Computed values

Co12Ni17 [I-43m] / r²SCAN / Co–Co nearest-neighbor distance: 2.22 Å / NN Co–Ni separation: 2.30 Å / Ni–Ni nearest-neighbor distance: 2.47 Å